Computed values

Task: estimate the r2SCAN+rVV10 result for Sn2Li2S3 in C2/m, No. 12.
Answer: unit-cell volume (14 atoms) 298.2 Å³

Q: What does PET-OMat-S (machine-learned potential) give for Sc2FeC2 in C2/m?
A: The unit-cell volume is 261.1 Å³ and the number of atoms in the cell is 20.

Q: What does MACE-MPA-0 (machine-learned potential) give for AlNi in R-3m, No. 166?
A: The unit-cell volume (hexagonal axes, 6 atoms) is 74.73 Å³.

Task: estimate the r2SCAN+rVV10 result for AgTl2SbS4 in Cc, No. 9.
Answer: unit-cell volume 863.4 Å³, number of formula units Z 4 and volume per atom 26.98 Å³

Task: estimate the r²SCAN result for ZnMg2 in P63/mmc, No. 194.
Answer: unit-cell volume 116.9 Å³, number of atoms in the cell 6 and volume per atom 19.48 Å³

Task: estimate the GGA-PBEsol result for Al2VTi2 in Amm2, No. 38.
Answer: unit-cell volume 151.0 Å³ and number of atoms in the cell 10

Q: What does GGA-PBEsol give for Nb3Sr2NaO10 in P4/mmm, No. 123?
A: The unit-cell volume is 229.5 Å³ and the number of formula units Z is 1.

Task: estimate the r2SCAN+rVV10 result for Ag2SnPbBr6 in Cm.
Answer: unit-cell volume (Z = 2) 702.4 Å³

Q: What does HSE give for AlCdCuS3 in C222, No. 21?
A: The unit-cell volume (Z = 4) is 498.5 Å³.

Task: estimate the GGA-PBEsol result for Ga2Ru2Sc in P4/mbm, No. 127.
Answer: unit-cell volume 149.1 Å³ and number of formula units Z 2

Q: What does r2SCAN+U give for VFeSbO6 in P42nm, No. 102?
A: The unit-cell volume is 191.5 Å³ and the number of atoms in the cell is 18.

Task: estimate the rigid-ion Morse (force field) result for ordered SrZr0.5Ti0.5O3 in I4/m, No. 87.
Answer: unit-cell volume (20 atoms) 262.0 Å³

Task: estimate the GGA-PBEsol result for AuScO2 in R-3m.
Answer: unit-cell volume (hexagonal axes) 162.1 Å³, number of atoms in the cell 12 and volume per atom 13.51 Å³

Q: What does r²SCAN give for WMgSr2O6 in P21/c, No. 14?
A: The unit-cell volume is 247.4 Å³ and the number of formula units Z is 2.

Task: estimate the r²SCAN result for Al2YbGe2 in P-3m1, No. 164.
Answer: unit-cell volume 104.0 Å³ and number of formula units Z 1

Task: estimate the r2SCAN+rVV10 result for VTl5O5 in P1, No. 1.
Answer: unit-cell volume 219.8 Å³ and number of atoms in the cell 11